DFT results

Crystal  Space group  Case  Theory  Result
K<sub>2</sub>Y<sub>4</sub>Cu<sub>4</sub>Se<sub>9</sub>  #12  -  r2SCAN  average phonon frequency of the K atoms 111 1/cm; average phonon frequency of the Y atoms 139 1/cm; average phonon frequency of the Cu atoms 107 1/cm; average phonon frequency of the Se atoms 141 1/cm
ZnIr<sub>2</sub>Se<sub>4</sub>  #227  temperature: 300, mass of: Ir, mass: 102.9  Boltzmann equation in r2SCAN, with Ir's mass set to 102.9  coherence fraction κ<sub>C</sub>/(κ<sub>P</sub> + κ<sub>C</sub>) at room temperature from r2SCAN BTE calculations with one element's mass modified 1.44 %; four-phonon contribution to the total scattering rate of heat-carrying phonons at room temperature with one element's mass modified (BTE, r2SCAN) 4.2 %; κ-weighted median phonon MFP at room temperature with mass substitution on one element (Boltzmann transport, r2SCAN meta-GGA) 124.1 nm; lattice thermal conductivity along the a axis at room temperature from the Boltzmann transport equation in r2SCAN with the atomic mass of one element changed 16.04 W m-1 K-1; r2SCAN lattice thermal conductivity κ<sub>lat</sub> in the b direction at room temperature from the Boltzmann transport equation with one element's mass altered 16.04 W m-1 K-1; r²SCAN Boltzmann transport lattice thermal conductivity κ<sub>lat</sub> along c at room temperature with an artificial mass for one element 16.04 W m-1 K-1
RaGa<sub>2</sub>GeSe<sub>6</sub>  #1  -  r2SCAN+rVV10  electric field gradient V<sub>zz</sub> at Ra 2.58 ×10²¹ V/m²; η of the EFG at Ra 0.75; electric field gradient V<sub>zz</sub> at Ge 1.11 ×10²¹ V/m²; η of the EFG at Ge 0.54; magnitude of the Ge quadrupole coupling constant 5.28 MHz; frequency of the uppermost Ge NQR line 0.859 MHz
AlNb<sub>4</sub>Te<sub>4</sub>Se<sub>4</sub>  #216  -  r2SCAN+rVV10  electric field gradient V<sub>zz</sub> at Al -0.56 ×10²¹ V/m²; η of the EFG at Al 0.00; magnitude of the Al quadrupole coupling constant 1.97 MHz; frequency of the uppermost Al NQR line 0.590 MHz; electric field gradient V<sub>zz</sub> at Nb -3.76 ×10²¹ V/m²; η of the EFG at Nb 0.41
Ge  -  Sb–vacancy pair (E center) (Sb<sub>Ge</sub>–V<sub>Ge</sub>)  r2SCAN  E<sub>bind</sub> ((Sb<sub>Ge</sub>–V<sub>Ge</sub>)<sup>-1</sup> formed from Sb<sub>Ge</sub><sup>+1</sup> + V<sub>Ge</sub><sup>-2</sup>, energy released on pairing) 1.18 eV; E<sub>bind</sub> ((Sb<sub>Ge</sub>–V<sub>Ge</sub>)<sup>-2</sup> formed from Sb<sub>Ge</sub><sup>+1</sup> + V<sub>Ge</sub><sup>-3</sup>, energy released on pairing) 1.41 eV; E<sub>bind</sub> ((Sb<sub>Ge</sub>–V<sub>Ge</sub>)<sup>-3</sup> formed from Sb<sub>Ge</sub><sup>+1</sup> + V<sub>Ge</sub><sup>-4</sup>, energy released on pairing) 1.56 eV
RbAgYF<sub>5</sub>  #15  -  r2SCAN  electron effective mass m* 0.65 m_e
ordered GeSe<sub>0.5</sub>S<sub>0.5</sub>  #11  T/K = 600  r2SCAN+rVV10  lattice thermal conductivity 2.0 W m-1 K-1; monoisotopic lattice thermal conductivity 2.1 W m-1 K-1; phonon thermal conductivity for a grain size of 100 nm 1.7 W m-1 K-1; thermal diffusivity α (lattice only) 1.1 mm²/s; volumetric heat capacity at constant volume 1.83 MJ/(m³ K); C<sub>v</sub>-weighted anharmonic phonon linewidth as % of frequency 3.1
Cd<sub>3</sub>Zn<sub>3</sub>SeTe<sub>5</sub>  #156  at 2 GPa  r2SCAN  lowest optical phonon frequency at Γ (imaginary shown as negative) 17.80 1/cm
RbHfF5  Cmce  Al on Hf's site  r2SCAN with HSE06 band edges  zero-phonon line energy E<sub>ZPL</sub> for capture of an electron by the defect with charge 0 6.09 eV; reorganisation energy λ for electron capture by a centre of charge 0 2.43 eV; avg. phonon energy (e⁻ capture at q = 0) 62 meV; lower limit on the Huang–Rhys factor for electron capture by a center of charge 0 39.4; classical barrier height E<sub>b</sub> for radiationless electron capture at defect charge 0 1.38 eV; E<sub>em</sub> (radiative e⁻ capture, initial charge 0) 3.66 eV
Ba<sub>2</sub>ScGaS<sub>5</sub>  #36  -  r2SCAN and r2SCAN+rVV10  refractive index for polarisation parallel to the a-axis 2.394; n<sub>b</sub> 2.281; refractive index for polarisation parallel to the c-axis 2.270
Sr<sub>2</sub>AgNpO<sub>6</sub>  #12  -  r2SCAN  average Bader volume per Ag atom 15.9 Å³; average Bader volume per Sr atom 17.3 Å³; average Bader volume per Np atom 13.9 Å³; average Bader volume per O atom 14.4 Å³
Ba<sub>2</sub>CaSnS<sub>4</sub>  #10  -  r2SCAN+rVV10  m<sub>h</sub>* (6° from c*) 0.44 m_e; effective hole mass along a direction 6° from the a axis 0.84 m_e; m*<sub>h</sub>,b 0.97 m_e
CuSb<sub>3</sub>(PO<sub>4</sub>)<sub>6</sub>  #146  -  r2SCAN  average on-site force constant of Cu 301 N/m; average on-site force constant of Sb 636 N/m; average on-site force constant of P 984 N/m; average on-site force constant of O 367 N/m
CoInTaS3  P21/m  -  r2SCAN  B/G 1.58; longitudinal sound velocity v<sub>L</sub> 3.44 km s⁻¹; sound velocity v<sub>T</sub> (shear mode) 2.01 km s⁻¹; average sound velocity 2.23 km s⁻¹; Debye temp. 244 K; minimum lattice contribution to the thermal conductivity 0.56 W m-1 K-1
BaMg<sub>2</sub>Ge<sub>2</sub>  -  film, in (100) orientation,, film thickness ~9 Å  vdW-DF3-opt2  calculated band gap E<sub>g</sub> 0.0 eV
NaTlGeF6  P312  -  r2SCAN  VB1–VB2 splitting 1.48 eV